Calculated properties

formula; space group; functional; assured DOS mass md* for electrons from HSE06 [m_0]; smallest HSE06 direct gap between the first and second conduction bands near the band edge (up to 5 eV) [eV]; average in-plane electron effective mass (HSE06) [m_0]
Sb2Te2S; R-3m; hybrid DFT (HSE06); 0.47; 0.38; 0.14